Simulation summary

## MgSiSb2 (I-42d)
DFT (PBEsol) results
frequency of the lowest Γ-point optical mode (negative values denote imaginary frequencies): 42.89 cm⁻¹
isotropically averaged linear thermal expansion coefficient (TEC) at 300 K: 2.402 10⁻⁶/K
mean Gruneisen parameter ⟨γ⟩ (300 K): 0.265
constant-pressure heat capacity (Cp) at 300 K: 91.80 J/(mol K)
S_298.15: 142.76 J/(mol K)

## Ba3Cu2Zn (P4/mmm)
DFT (r2SCAN) results
energy above hull (E_hull): 127 meV atom⁻¹
cohesive energy: 2.53 eV per atom
DOS at the Fermi level: 0.95 per eV per atom
bare electronic specific heat coefficient γ: 13.38 mJ/(mol K²)
mass density: 5.32 g/cm3

## monoclinic Ba2In3Ge2 (C2/m)
DFT (r2SCAN) results
energy above hull (E_hull): 139 meV atom⁻¹
cohesive energy: 3.17 eV per atom
DOS at the Fermi level: 0.38 per eV per atom
bare electronic specific heat coefficient γ: 6.30 mJ/(mol K²)
mass density: 6.12 g/cm3

## tetragonal MnMo3Co4 (I4/mmm)
PBEsol+DMFT results
electronic specific heat coefficient: 20.264 mJ/(mol K²)

## tetragonal YCuSn2 (P4/nmm)
DFT (r2SCAN) results
energy above hull (E_hull): 32 meV atom⁻¹
cohesive energy: 4.11 eV per atom
DOS at the Fermi level: 0.45 per eV per atom
bare electronic specific heat coefficient γ: 4.20 mJ/(mol K²)
mass density: 7.22 g/cm3
ΔHf (incl. SOC): -0.479 eV per atom

## tetragonal Ag3ZnGa12 (P4/mmm)
DFT (r2SCAN) results
energy above hull (E_hull): 149 meV atom⁻¹
cohesive energy: 2.62 eV per atom
DOS at the Fermi level: 0.36 per eV per atom
bare electronic specific heat coefficient γ: 13.6 mJ/(mol K²)
mass density: 7.29 g/cm3

## orthorhombic NiP2 (Pnnm), in the NiAs2 lattice
PBEsol+DMFT results
electronic specific heat coefficient: 3.540 mJ/(mol K²)

## tetragonal Ti5PtZn4 (P4/mmm)
DFT (r2SCAN) results
energy above hull (E_hull): 88 meV atom⁻¹
cohesive energy: 3.86 eV per atom
DOS at the Fermi level: 0.48 per eV per atom
bare electronic specific heat coefficient γ: 11.3 mJ/(mol K²)
mass density: 7.51 g/cm3
ΔHf (incl. SOC): -0.363 eV per atom

## hexagonal Hf2Co3Ge (P6_3/mmc)
PBEsol+DMFT results
electronic specific heat coefficient: 13.086 mJ/(mol K²)

## tetragonal Y3Pd12Cu (P4/mmm)
DFT (r2SCAN) results
energy above hull (E_hull): 23 meV atom⁻¹
cohesive energy: 4.75 eV per atom
DOS at the Fermi level: 0.71 per eV per atom
bare electronic specific heat coefficient γ: 26.9 mJ/(mol K²)
mass density: 10.14 g/cm3

## Hf6Zr2N (Fm-3m)
DFT (r2SCAN) results
energy above hull (E_hull): 97 meV atom⁻¹
cohesive energy: 6.42 eV per atom
DOS at the Fermi level: 0.95 per eV per atom
bare electronic specific heat coefficient γ: 20.25 mJ/(mol K²)
mass density: 11.51 g/cm3
ΔHf (incl. SOC): -0.387 eV per atom

## Cu9Ga4 with Bi on 3 of 16 Ga sites
DFT (r2SCAN) results
remark: it fails the test of stability
volume change vs. the unreacted elements: -10.3 %
ΔfH: -0.0251 eV/atom
reaction energy for formation from competing phases: 0.070 eV/atom

## GaGe2Sb (I-42d)
r2SCAN, harmonic results
r2SCAN vibrational entropy at 298 K: 142.0 J/(mol K)
r2SCAN wavenumber of the highest optical mode at Γ excluding the non-analytical term: 275 cm⁻¹
largest imaginary phonon frequency (r2SCAN, given as negative, 0 if none): 0 cm⁻¹
lowest Γ-point optical phonon frequency (r2SCAN, negative if imaginary): 65 cm⁻¹
r²SCAN mean phonon frequency: 161 cm⁻¹
zero-point energy (ZPE) calculated with r2SCAN: 29.9 meV atom⁻¹

## trigonal IrCoCu2Al6 (P3m1), applied [0001]–[1-100] shear of +2.25%
PBEsol+DMFT results
electronic specific heat coefficient: 5.74 mJ/(mol K²)

## Sb(SeO3)2 (R3)
r2SCAN+rVV10 results
energy above hull (E_hull): 127 meV atom⁻¹
cohesive energy: 3.71 eV per atom
DOS at the Fermi level: 0.24 per eV per atom
bare electronic specific heat coefficient γ: 4.95 mJ/(mol K²)
mass density: 4.65 g/cm3
ΔHf (incl. SOC): -0.892 eV per atom

## hexagonal CaZnSn (P6_3mc)
DFT (r2SCAN) results
energy above hull (E_hull): 0.0 meV atom⁻¹
cohesive energy: 2.86 eV per atom
DOS at the Fermi level: 0.09 per eV per atom
bare electronic specific heat coefficient γ: 0.60 mJ/(mol K²)
mass density: 5.26 g/cm3
ΔHf (incl. SOC): -0.591 eV per atom

## CoCu4, (0001) slab, thickness ≈ 10 Å, indexed as {111} in the underlying cubic cell, Ru substituted for the outermost Cu
PBEsol+DMFT results
electronic specific heat coefficient: 30.495 mJ/(mol K²)

## rhombohedral BaZn2In (R3m)
DFT (r2SCAN) results
energy above hull (E_hull): 120 meV atom⁻¹
cohesive energy: 2.14 eV per atom
DOS at the Fermi level: 0.67 per eV per atom
bare electronic specific heat coefficient γ: 6.28 mJ/(mol K²)
mass density: 5.82 g/cm3

## tetragonal TaTiMoPd (P4mm), applied [100]–[001] shear of +3%
PBEsol+DMFT results
electronic specific heat coefficient: 7.584 mJ/(mol K²)

## ZrTa2Nb3 (P4/mmm)
DFT (r2SCAN) results
energy above hull (E_hull): 58 meV atom⁻¹
cohesive energy: 6.76 eV per atom
DOS at the Fermi level: 1.54 per eV per atom
bare electronic specific heat coefficient γ: 21.84 mJ/(mol K²)
mass density: 10.76 g/cm3
ΔHf (incl. SOC): 0.051 eV per atom

## orthorhombic Cs2Ag2ZrTe4 (C222)
r2SCAN+rVV10 results
vib. entropy (50 K): 105.3 J/(mol K)
vib. entropy (100 K): 218.7 J/(mol K)
vib. entropy (200 K): 359.1 J/(mol K)
vib. entropy (298 K): 445.5 J/(mol K)
vib. entropy (600 K): 601.2 J/(mol K)
vib. entropy (1000 K): 715.5 J/(mol K)

## monoclinic Ca3Zn2Sn4 (C2/m)
DFT (r2SCAN) results
energy above hull (E_hull): 36 meV atom⁻¹
cohesive energy: 3.01 eV per atom
DOS at the Fermi level: 0.18 per eV per atom
bare electronic specific heat coefficient γ: 3.78 mJ/(mol K²)
mass density: 5.22 g/cm3
ΔHf (incl. SOC): -0.541 eV per atom

## tetragonal YRh2GaSi (P4/nmm), (100) face, 4.1 Å slab
PBEsol+DMFT results
electronic specific heat coefficient: 4.965 mJ/(mol K²)

## orthorhombic YMnAl2 (Cmcm)
DFT (r2SCAN) results
energy above hull (E_hull): 49 meV atom⁻¹
cohesive energy: 4.04 eV per atom
DOS at the Fermi level: 0.52 per eV per atom
bare electronic specific heat coefficient γ: 4.84 mJ/(mol K²)
mass density: 4.24 g/cm3

## tetragonal Sc2Ti2CdSb (I4mm)
PBEsol+DMFT results
electronic specific heat coefficient: 33.918 mJ/(mol K²)

## monoclinic Ba2AuZn2 (C2/m)
DFT (r2SCAN) results
energy above hull (E_hull): 39 meV atom⁻¹
cohesive energy: 2.50 eV per atom
DOS at the Fermi level: 0.72 per eV per atom
bare electronic specific heat coefficient γ: 8.45 mJ/(mol K²)
mass density: 6.47 g/cm3
ΔHf (incl. SOC): -0.422 eV per atom

## rhombohedral GaCrV2O6 (R3)
r2SCAN+U results
Cv(50 K): 13 J/(mol K)
Cv(100 K): 56 J/(mol K)
Cv(200 K): 140 J/(mol K)
Cv(298 K): 185 J/(mol K)
Cv(600 K): 230 J/(mol K)
Cv(1000 K): 242 J/(mol K)

## Zr5Al3C (P63/mcm)
DFT (r2SCAN) results
energy above hull (E_hull): 61 meV atom⁻¹
cohesive energy: 5.77 eV per atom
DOS at the Fermi level: 0.69 per eV per atom
bare electronic specific heat coefficient γ: 14.67 mJ/(mol K²)
mass density: 5.41 g/cm3

## orthorhombic TiAl2 (Cmmm)
PBEsol+DMFT results
electronic specific heat coefficient: 3.165 mJ/(mol K²)

## monoclinic BaVO2(AsO4) (P2_1/c)
DFT (r2SCAN) results
vib. entropy (50 K): 18.9 J/(mol K)
vib. entropy (100 K): 56.7 J/(mol K)
vib. entropy (200 K): 129.6 J/(mol K)
vib. entropy (298 K): 189.9 J/(mol K)
vib. entropy (600 K): 320.4 J/(mol K)
vib. entropy (1000 K): 427.5 J/(mol K)

## ZrTi3Se6 (R-3)
DFT (r2SCAN) results
energy above hull (E_hull): 35 meV atom⁻¹
cohesive energy: 4.88 eV per atom
DOS at the Fermi level: 0.43 per eV per atom
bare electronic specific heat coefficient γ: 10.1 mJ/(mol K²)
mass density: 5.38 g/cm3

## hexagonal BaSr2Al6 (P6/mmm)
DFT (r2SCAN) results
energy above hull (E_hull): 37 meV atom⁻¹
cohesive energy: 3.28 eV per atom
DOS at the Fermi level: 0.48 per eV per atom
bare electronic specific heat coefficient γ: 10.26 mJ/(mol K²)
mass density: 2.97 g/cm3